DFT results

HfN (F$\bar{4}$3m) by GGA-PBE => unit-cell volume (Z = 4) 117.1 Å³
In4As3Sb (Pmm2) by PET-MAD-S 1.6 (machine-learned potential) => unit-cell volume 239.4 Å³, number of formula units Z 1, volume per atom 29.93 Å³
ZrTiAg$_{8}$ (C2/m) by r²SCAN => unit-cell volume 351.2 Å³, number of formula units Z 2
ZnFe$_{5}$O$_{8}$ (F$\bar{4}$3m) by r²SCAN+U => unit-cell volume 608.2 Å³, number of atoms in the cell 56
CaMgAl4C4 (P2/m) by r²SCAN => unit-cell volume (Z = 1) 122.5 Å³
Cd$_{2}$HgSTe$_{2}$ (Cm) by PET-OMAD-S (machine-learned potential) => unit-cell volume (Z = 2) 370.8 Å³
LaAuAl$_{3}$ (I4mm) by r²SCAN+rVV10 => unit-cell volume (Z = 2) 206.5 Å³
Ba$_{2}$Bi$_{2}$O$_{5}$ (Ima2) by r²SCAN => unit-cell volume 709.9 Å³, number of formula units Z 4